DFT results

According to a model fitted to full electron-phonon transport (PBEsol, on bands fitted to HSE06's, with spin-orbit coupling), CuPN2 (space group I-42d) has an optimal orientation-averaged n-type S²σ from a model fitted to full e-ph matrix elements of 19 μW/(cm K²).